- WPd$_6$Ga (No. 123): r2SCAN cell volume (8 atoms) 118.6 Å³
- RbGaBr$_3$ (No. 12): LDA cell volume (20 atoms) 659.6 Å³
- Mn4As2Te (R-3m): HSE06 cell volume (hexagonal axes) 444.4 Å³, number of formula units Z 3, volume per atom 21.16 Å³
- zinc-blende GeC (F-43m): PET-OMAD-S (machine-learned potential) cell volume (8 atoms) 95.09 Å³
- MAX-phase Ta$_2$GaC: revTPSS cell volume (8 atoms) 112.1 Å³, volume per atom 14.01 Å³
- Y2GaCu3O6 (C2/m): MACE-MPA-0 (machine-learned potential) cell volume 342.0 Å³, number of atoms in the cell 24
- Li$_2$LaRh (No. 225): r²SCANh cell volume 285.4 Å³, number of formula units Z 4
- ordered PbSe$_{0.25}$Te$_{0.75}$ (No. 156): SCAN cell volume (8 atoms) 329.1 Å³
- K$_2$NaAlF$_6$ (No. 225): r²SCAN+rVV10 cell volume 518.4 Å³, number of formula units Z 4
- CuYCl4 (P2/m): PET-OMAD-S+D3(BJ) (machine-learned potential) cell volume 132.3 Å³, number of atoms in the cell 6
- NaBa$_8$Zn$_7$As$_8$F$_8$ (No. 119): r²SCANh cell volume (Z = 2) 1394 Å³
- LaZn (Pm-3m): revPBE cell volume 55.08 Å³, number of atoms in the cell 2
- AgRh$_2$O$_4$ (No. 10): r2SCAN cell volume (7 atoms) 100.3 Å³
- C$_{10}$H$_{16}$O$_4$S$_2$ (No. 2): r²SCAN+rVV10 cell volume (Z = 1) 283.8 Å³, volume per atom 8.870 Å³
- rock-salt YbS (No. 225): r2SCAN cell volume (Z = 4) 174.4 Å³, volume per atom 21.80 Å³
- LaNiSb (No. 194): r²SCAN+rVV10 cell volume (Z = 2) 141.1 Å³
- ordered LaInTe$_{0.5}$Se$_{1.5}$ (No. 6): HSE06 cell volume (8 atoms) 220.2 Å³
- LiScPdGe (No. 93): PBEsol cell volume (Z = 4) 256.5 Å³
- Rb$_3$Pd$_9$Ge$_4$Si$_2$ (No. 74): r2SCAN cell volume (Z = 4) 1373 Å³, volume per atom 19.07 Å³
- YFI2 (P63/mmc): HSE06+D3 cell volume (8 atoms) 229.3 Å³, volume per atom 28.67 Å³
- cubic GeSe: rev-vdW-DF2 cell volume (8 atoms) 179.3 Å³
- Ti$_3$RuGa$_2$Ge$_3$ (No. 4): r2SCAN cell volume (Z = 4) 601.2 Å³, volume per atom 16.70 Å³
- Na$_4$Fe$_2$Mo$_3$O$_{14}$ (No. 160): r²SCAN+U cell volume (hexagonal axes) 1878 Å³, number of formula units Z 6
- TiHfNiAu (P4mm): r²SCAN-L cell volume 66.04 Å³, number of formula units Z 1
- Cu2MnO4 (Pmmn): r2SCAN cell volume 147.8 Å³, number of formula units Z 2
- In$_3$PAs$_2$ (No. 119): PBE cell volume 342.5 Å³, number of formula units Z 2, volume per atom 28.55 Å³
- WHfS$_4$ (No. 82): PBE cell volume 317.8 Å³, number of atoms in the cell 12
- Pd$_5$Zn$_4$Al (No. 123): r2SCAN cell volume (Z = 1) 139.8 Å³
- H$_4$SnNCl$_3$ (No. 146): MACE-MPA-0 (machine-learned potential) cell volume (hexagonal axes, Z = 3) 542.1 Å³
- Ti$_6$Al$_2$C (No. 225): OFR2 cell volume 562.7 Å³, number of formula units Z 4, volume per atom 15.63 Å³
- GeSi4C4Sn (Imm2): MACE-MPA-0 (machine-learned potential) cell volume 261.5 Å³, number of formula units Z 2
- ScRh$_2$In (No. 225): r2SCAN cell volume 261.1 Å³, number of atoms in the cell 16